Interstitial Cu in InBr3 (R-3) (in the growth that favours it most) was studied in r²SCAN+rVV10 with HSE06 band edges (remark: further charges may be stable), where its defect formation energy E^f for a mid-gap Fermi level equals 0.21 eV. Within r²SCAN with HSE06 band edges, a V_La center in La1 Mg1 O6 Sr1 Ta1 (Pc) (at the allowed chemical potentials that minimize its formation energy) is found to have a defect formation energy E^f for a mid-gap Fermi level of 0.18 eV. Within r²SCAN with HSE06 band edges, a V_Ga center in Ga1 S5 Sc1 Sr2 (Cmc21) (at the allowed chemical potentials that minimize its formation energy) is found to have a defect formation energy E^f for a mid-gap Fermi level of 1.43 eV. A Mg_Ba center in Ba1 Bi4 Mg5 (P-3m1) (at the allowed chemical potentials that minimize its formation energy) was studied in r²SCAN+rVV10 with HSE06 band edges, where its defect formation energy E^f for a mid-gap Fermi level equals 0.26 eV. Within r²SCAN with HSE06 band edges, O vacancy in HfGeO4 (I41/a) (in the growth that favours it most) (remark: further charges may be stable) is found to have a defect formation energy E^f for a mid-gap Fermi level of 1.60 eV. A V_O center in Ba1 O8 P2 Pd1 (C2/m) (Wyckoff 4i, x = 0.32, y = 0, z = 0.88, at equilibrium with the decomposition phases) was studied in r²SCAN with HSE06 band edges (remark: further charges may be stable), where its defect formation energy E^f for a mid-gap Fermi level equals 2.22 eV. A S_Zn center in zinc blende ZnS (at the allowed chemical potentials that minimize its formation energy) was studied in r²SCAN with HSE06 band edges, where its defect formation energy E^f for a mid-gap Fermi level equals 2.48 eV. A V_Ca center in As1 Bi2 Ca6 P1 (P21/c) (Wyck. 4e, frac. coords 0.36 0.2 0.05, defect's lowest-energy growth limit) was studied in r²SCAN+rVV10 with HSE06 band edges, where its defect formation energy E^f for a mid-gap Fermi level equals 2.14 eV. Within r²SCAN with HSE06 band edges, a Sb_Te center in O9 Te2 V2 (P21/c) (Wyck. 4e, frac. coords 0.46 0.22 0.56, defect's lowest-energy growth limit) is found to have a defect formation energy E^f for a mid-gap Fermi level of 1.18 eV. Within r²SCAN+rVV10 with HSE06 band edges, a N_Se center in 3R-MoSe2 (R3m) (3a position (0, 0, 0.25), optimal growth conditions for forming this defect) is found to have a defect formation energy E^f for a mid-gap Fermi level of 1.07 eV. Within r²SCAN with HSE06 band edges, a V_O center in Hf7 O16 Ti1 (P1) (1a position (0.36, 0.12, 0.3), optimal growth conditions for forming this defect) (remark: further charges may be stable) is found to have a defect formation energy E^f for a mid-gap Fermi level of -0.32 eV. F on I's site in Tc3Se4I (P21/c) (in the growth that favours it most) was studied in r²SCAN+rVV10 with HSE06 band edges, where its defect formation energy E^f for a mid-gap Fermi level equals 0.73 eV. A Ni_Sb center in monoclinic NaSbS2 (at the allowed chemical potentials that minimize its formation energy) was studied in r²SCAN with HSE06 band edges, where its defect formation energy E^f for a mid-gap Fermi level equals 0.26 eV. A V_P center in As1 Be1 P1 Sn1 (I212121) (at the allowed chemical potentials that minimize its formation energy) was studied in r²SCAN with HSE06 band edges, where its defect formation energy E^f for a mid-gap Fermi level equals 1.55 eV. Within r²SCAN+rVV10 with HSE06 band edges, a N_Te center in Ba2 O1 Te1 (P4/nmm) (at the allowed chemical potentials that minimize its formation energy) is found to have a defect formation energy E^f for a mid-gap Fermi level of 2.34 eV. A V_In center in Al1 In7 P8 (F-43m) (4a position (0, 0, 0), optimal growth conditions for forming this defect) was studied in r²SCAN+rVV10 with HSE06 band edges (remark: further charges may be stable), where its defect formation energy E^f for a mid-gap Fermi level equals 2.21 eV.